First-principles data

[r2SCAN] Ni1 Sc2 in #227: interstitial electron count per f.u. = 0.39